First-principles data

At the r2SCAN level, monoclinic Sc4NBrCl4 (No. 12) shows a principal EFG component Vzz at the N site of -1.52 ×10²¹ V/m², a magnitude of the N quadrupole coupling constant of 0.750 MHz, a frequency of the uppermost N NQR line of 0.581 MHz, a principal EFG component Vzz at the Br site of -19.6 ×10²¹ V/m² and a (Vxx − Vyy)/Vzz at the Br site of 0.98.